DFT results

r²SCAN+rVV10 predicts that amorphous Ta0.64Si0.3Te0.06O2.32 (remark: a learned potential made the glass) has a density of 5.87 g cm⁻³.

r²SCAN+U predicts that CuMgV2O6 (Pna21) has a density of 4.58 g cm⁻³ and an energy above the lowest-energy combination of other phases of 28 meV/atom.

vdW-DF-cx predicts that In2NbS2 (P6_3/mmc) has a density of 5.97 g cm⁻³, an energy above the lowest-energy combination of other phases of -2 meV/atom and an electronic DOS g(EF) of 0.30 per eV per atom.

HSE06 hybrid DFT gives K2Na2Cu4Te3Se (Cm) a density of 4.537 g cm⁻³, an average distance from each atom to its closest neighbor of 2.780 Å, an a of 19.94 Å, a unit cell dimension b of 4.388 Å, a lattice parameter c of 7.600 Å and a lattice parameter β (conventional cell) of 112.3 deg.

r2SCAN meta-GGA gives MnCo2B4 (Immm) a density of 6.751 g cm⁻³, an average distance from each atom to its closest neighbor of 1.897 Å, an a of 2.934 Å, a unit cell dimension b of 2.954 Å, a lattice parameter c of 12.26 Å and an average Mn-site bond length (12 nearest neighbors) of 2.282 Å.

r2SCAN meta-GGA gives Mn2TiO6 (Pnnm) a density of 4.88 g cm⁻³, an energy above the lowest-energy combination of other phases of 13 meV/atom and a cohesive energy Ec of 5.57 eV per atom.

r2SCAN meta-GGA gives Ir19Al17Si25 (Cm) a density of 8.68 g cm⁻³, a cohesive energy Ec of 5.78 eV per atom and an electronic DOS g(EF) of 0.26 per eV per atom.

r2SCAN meta-GGA predicts that Si3B4 (P-1) has a density of 2.38 g cm⁻³, an energy above the lowest-energy combination of other phases of 127 meV/atom, a cohesive energy Ec of 5.44 eV per atom and an electronic DOS g(EF) of 0.11 per eV per atom.

r²SCAN+rVV10 gives Th3Bi2As (P-3m1) a density of 10.51 g cm⁻³, an energy above the lowest-energy combination of other phases of 24 meV/atom, a cohesive energy Ec of 5.56 eV per atom and an electronic DOS g(EF) of 0.83 per eV per atom.

r2SCAN meta-GGA gives Sc4B3Bi (Cm) a density of 5.21 g cm⁻³, an energy above the lowest-energy combination of other phases of 55 meV/atom, a cohesive energy Ec of 5.32 eV per atom and an electronic DOS g(EF) of 0.43 per eV per atom.

r2SCAN meta-GGA predicts that MgHfPt2 (Fm-3m) has a density of 14.48 g cm⁻³, an energy above the lowest-energy combination of other phases of 9 meV/atom, a cohesive energy Ec of 5.92 eV per atom and an electronic DOS g(EF) of 0.44 per eV per atom.

DFT (PBEsol) predicts that Zr2N (I4_1/amd) has a density of 6.794 g cm⁻³, an average distance from each atom to its closest neighbor of 2.216 Å, an a of 4.492 Å, a lattice parameter c of 9.519 Å and a shortest Zr nearest-neighbor distance of 2.216 Å.

r²SCAN+rVV10 gives K2Na2ZnAs2 (R-3m) a density of 2.61 g cm⁻³, an energy above the lowest-energy combination of other phases of 54 meV/atom and a cohesive energy Ec of 2.22 eV per atom.

r2SCAN meta-GGA predicts that HfTiAsSb (P3m1) (P3m1-type order, 12% pairs of dissimilar atoms) has a density of 8.482 g cm⁻³, an average distance from each atom to its closest neighbor of 2.695 Å, an a of 3.849 Å and a lattice parameter c of 25.82 Å.

r²SCAN+rVV10 gives Sr3ZnO (Pm-3m) a density of 4.23 g cm⁻³.

r2SCAN meta-GGA gives Zr4Ni4GaGe2P (I-42m) a density of 7.10 g cm⁻³ and a cohesive energy Ec of 5.48 eV per atom.

r2SCAN meta-GGA gives Zn2CoGa3O8 (R-3m) a density of 6.20 g cm⁻³, an energy above the lowest-energy combination of other phases of 9 meV/atom and a cohesive energy Ec of 4.66 eV per atom.

r²SCAN+rVV10 predicts that amorphous Ta0.91Ti0.09O2.45 (remark: a learned potential made the glass) has a density of 7.265 g cm⁻³, a Young's modulus of 94.057 GPa, an avg. CN of cations of 5.622, an avg. bond length of 1.954 Å and an energy of formation ΔEf of -3.047 eV per atom.

Measurements on InAs (F-43m) find a density of 5.66 g/cm³ (300 K) and a cohesive energy of 549 kJ/mol (zinc blende). r²SCAN+rVV10 predicts that indium monoarsenide has a density of 5.60 g cm⁻³, an energy above the lowest-energy combination of other phases of -274 meV/atom and a cohesive energy Ec of 3.21 eV per atom.

r²SCAN+U gives BaErFe4O7 (C2) a density of 6.00 g cm⁻³.

HSE06 hybrid DFT gives Lu2Sc3AgSe8 (R3m) a density of 5.483 g cm⁻³, an average distance from each atom to its closest neighbor of 2.669 Å, an a of 8.032 Å, a lattice parameter c of 19.91 Å and an avg. 1NN shell distance (Lu site) of 2.755 Å.

As measured, InS (orthorhombic, Pnnm) has a density of 5.2 g/cm³ (298 K). r²SCAN+rVV10 gives indium(II) sulfide (P4_12_12) a density of 5.44 g cm⁻³, an energy above the lowest-energy combination of other phases of 19 meV/atom and a cohesive energy Ec of 3.55 eV per atom.

r²SCAN+rVV10 gives Sr2In2Bi3 (C2/m) a density of 7.10 g cm⁻³.

r²SCAN+rVV10 gives amorphous As0.08Te0.6S0.32 (remark: a learned potential made the glass) a density of 4.79 g cm⁻³.

In experiments on Cu0.5In2.5S4 (alloy, spinel, Fd-3m), the density is 4.85 g/cm³ (X-ray density). r2SCAN meta-GGA predicts that CuIn5S8 thiospinel has a density of 4.81 g cm⁻³, an energy above the lowest-energy combination of other phases of -7 meV/atom and a cohesive energy Ec of 3.55 eV per atom.

rev-vdW-DF2 predicts that Y4Bi3Te (R-3m) has a density of 7.55 g cm⁻³, an energy above the lowest-energy combination of other phases of 11 meV/atom and an electronic DOS g(EF) of 0.27 per eV per atom.

r2SCAN meta-GGA gives Li6Pd2Si (R-3m) a density of 3.80 g cm⁻³, an energy above the lowest-energy combination of other phases of 22 meV/atom, a cohesive energy Ec of 2.86 eV per atom and an electronic DOS g(EF) of 0.21 per eV per atom.

r2SCAN meta-GGA predicts that amorphous W80Cu15P5 (remark: a learned potential made the glass) has a density of 16.9 g cm⁻³.

As measured, Tm2ZnS4 (Pnma) has a density of 5.43 g/cm³ (olivine type). r2SCAN meta-GGA predicts that olivine-type Tm2ZnS4 has a density of 5.47 g cm⁻³ and an energy above the lowest-energy combination of other phases of 10 meV/atom.

As measured, LiGaO2 (orthorhombic, class 2mm, Pna21) has a density of 4.19 g/cm³. r²SCAN+rVV10 predicts that lithium metagallate (I4_1/amd) has a density of 5.28 g cm⁻³, an energy above the lowest-energy combination of other phases of 39 meV/atom and a cohesive energy Ec of 4.80 eV per atom.

r²SCAN+rVV10 predicts that amorphous Si0.12Te0.49Se0.39 (remark: a learned potential made the glass) has a density of 4.786 g cm⁻³, a Young's modulus of 15.7 GPa, a ⟨CN⟩ of 2.31, an avg. bond length of 2.541 Å and an energy of formation ΔEf of -0.0656 eV per atom.

r2SCAN meta-GGA gives Hf2C (P4_2/mnm) a density of 12.50 g cm⁻³, a cohesive energy Ec of 7.48 eV per atom and an electronic DOS g(EF) of 0.505 per eV per atom.